Calculated properties

compound  symmetry  case  functional  remark  result  measured
ThSi2-type yttrium disilicide  -  (001) biaxial strain, ε = +3.6%  r²SCAN+D3(BJ)  -  computed band-gap energy 0.0 eV  unstrained YSi2 (phase not stated): band gap 0 eV (metallic, no gap)
Pr3SbO7  No. 63  -  r2SCAN  4f levels left out  E_hull 0.0 meV atom⁻¹; theoretical density 6.73 g/cm³; E_form (SOC) -3.052 eV atom⁻¹  -
EuHgSn  No. 186  -  r2SCAN  -  V/N 28 A^3/atom  -
Bi14O20(SO4)  Cm  -  r2SCAN  -  occupation n_2p per O atom 5.0; band center ε_2p − E_VBM of occupied O states -2.30 eV  -
MgIr2Si2  No. 129  -  r2SCAN  -  volume-specific absorption cross-section σ_abs/V of a small sphere in H₂O (400–700 nm) 15 μm²/μm³; volume-specific absorption cross-section σ_abs/V of a small sphere in H₂O (700–1350 nm) 5.4 μm²/μm³  -
CaCu3Ga2Sb2O12  No. 201  -  r2SCAN  -  Cu local moment 0.68 Bohr magnetons; O local moment 0.08 Bohr magnetons  -
Ruddlesden-Popper Sr4Fe3O10  -  -  r2SCAN  -  modulus of elasticity in shear 87 GPa; Young's modulus of elasticity 217 GPa  -
AgTeSe3  C2/m  -  r²SCAN+rVV10  -  reflectance trough wavelength 660 nm; minimum reflectance of the dip 32 %  -
β-cesium sulfate  -  -  r2SCAN  -  high-frequency relative permittivity 2.47; ε_ion 4.20; refractive index (RI) 1.57; birefringence 0.006; reflectivity below the band gap 0.049; electronic dipole polarizability 11.1 Å³ per formula unit  refractive index 1.564 (at 589 nm)
ZrTi2Sb  Cmcm  -  r2SCAN  -  compression modulus 117 GPa  -
CsTlO2  No. 166  -  WC  doubtful  hole effective mass (harmonic mean over directions) 1.111 m_0  -
Tl2ScPaSe4  No. 10  -  r²SCAN+rVV10  -  Sc local moment 0.19 Bohr magnetons; Pa local moment 1.15 Bohr magnetons  -
LaY2Ru  No. 63  -  r2SCAN  -  modulus of elasticity in shear 19.1 GPa; Young's modulus of elasticity 50.1 GPa; Poisson coefficient 0.31; theoretical density 6.04 g/cm³; modulus of hydrostatic compression 42.4 GPa; universal anisotropic index 0.63  -
LaNiPt2  No. 166  -  r2SCAN  -  magnetization 0.073 T; spin polarization P at the Fermi energy -17 %  -
Cu6TiO8  No. 97  element: Ti  harmonic phonons (r²SCAN+U, with PBEsol+U's Born charges)  -  r2SCAN+U rms vibrational amplitude of Ti per Cartesian direction at 0 K 0.0436 Å; r2SCAN+U rms vibrational amplitude of Ti per Cartesian direction at 298 K 0.079 Å  -
CaRhN  No. 123  -  r2SCAN  -  intraband plasma frequency 5.89 eV; root-mean-square Fermi velocity 7.45 ×10⁵ m/s; bulk resistivity × electron mean free path 10.8 ×10⁻¹⁶ Ω m²; lowest plasma frequency ωp 2.53 eV; largest principal plasma frequency 9.56 eV; best-axis ρλ 4.24 ×10⁻¹⁶ Ω m²  -